Simulation summary

| formula | space group | method | result |
|---|---|---|---|
| Ni3Au | Pm-3m | MACE-MPA-0 (machine-learned potential) | unit cell volume 50.70 Å³; number of atoms in the cell 4; volume per atom 12.67 Å³ |
| trigonal GaAlBAs3 | P3m1 | DFT (PBE) | unit cell volume (Z = 1) 122.0 Å³ |
| orthorhombic HfZrRh2 | Amm2 | DFT (r2SCAN) | unit cell volume 142.2 Å³; number of formula units Z 2 |
| monoclinic RbPCl6 | C2/m | AM05 | volume of the conventional unit cell (Z = 2) 522.1 Å³ |
| Ag8InSn2 | C2/m | DFT-LDA | unit cell volume (Z = 2) 392.3 Å³ |
| rhombohedral BaCO3 | R-3c | DFT (r2SCAN) | unit cell volume (hexagonal axes) 511.5 Å³; number of atoms in the cell 30 |
| Ta3Te2Se4 | P3m1 | r2SCAN+rVV10 | unit cell volume (9 atoms) 222.8 Å³ |
| monoclinic YNb | Cm | DFT (PBE) | unit-cell volume 294.4 Å³; number of atoms in the cell 12 |
| orthorhombic TlCO2H | Pnna | SevenNet-l3i5 (machine-learned potential) | unit cell volume (20 atoms) 359.0 Å³ |
| trigonal TlMgBiI6 | P312 | ωB97X | volume of the unit cell (9 atoms) 402.1 Å³ |
| orthorhombic ZrGe2SiO8 | Amm2 | DFT (r2SCAN) | volume of the unit cell 475.8 Å³; number of atoms in the cell 48 |
| monoclinic CrIBr2 | C2/m | r2SCAN+rVV10 | cell volume (16 atoms) 466.4 Å³ |
| Co2CuSn | Fm-3m | SevenNet-0 (machine-learned potential) | volume of the conventional unit cell 210.3 Å³; number of formula units Z 4; volume per atom 13.14 Å³ |
| trigonal Sc2Sn3N4 | P-3m1 | rSCAN | unit cell volume (9 atoms) 130.8 Å³; volume per atom 14.53 Å³ |
| triclinic HfTi3CN2 | P1 | DFT (r2SCAN) | unit cell volume 163.5 Å³; number of formula units Z 2; volume per atom 11.68 Å³ |
| tetragonal B2Te5 | I4/m | PET-OMat-S (machine-learned potential) | unit cell volume (Z = 2) 402.1 Å³ |
| tetragonal Mn2AlGe | I4mm | HSE12s | unit cell volume (Z = 2) 105.1 Å³ |
| hexagonal SrNi2Ga3 | P6/mmm | WC | unit-cell volume (6 atoms) 100.1 Å³; volume per atom 16.69 Å³ |
| tetragonal Cs2MgBr4 | I4/mmm | HSEsol | cell volume 500.9 Å³; number of formula units Z 2 |
| trigonal Cs3RbNa2Sb2 | P3m1 | DFT (r2SCAN) | cell volume 359.5 Å³; number of formula units Z 1; volume per atom 44.94 Å³ |
| monoclinic CsInSe2 | C2/c | r2SCAN+SOC | volume of the unit cell 615.4 Å³; number of formula units Z 4 |
| tetragonal TaNb5In2 | I4/mmm | DFT (PBEsol) | unit cell volume 293.6 Å³; number of formula units Z 2; volume per atom 18.35 Å³ |
| AlIn3P2AsSb | Pmm2 | PET-OMat-S (machine-learned potential) | unit cell volume 224.0 Å³; number of formula units Z 1 |
| tetragonal TaTiMo | I4mm | SevenNet-0 (machine-learned potential) | conventional cell volume 100.5 Å³; number of formula units Z 2 |